We ran LDA on Li4SiGe3O10 (space group P1) and found that its cell volume is 213.0 Å³ and its number of formula units Z is 1.

We ran GFN1-xTB (tight binding) on tetragonal SnGe (space group I$\bar{4}$m2) and found that its cell volume is 79.96 Å³ and its number of formula units Z is 2.